Ca6Al7O16 (space group I-43d)
functional: a search for hops corrected in HSE06 (with a learned potential, which alone relaxed some or all structures)
HSE06 migration barrier of interstitial Cu along the lowest-energy path: 2.327 eV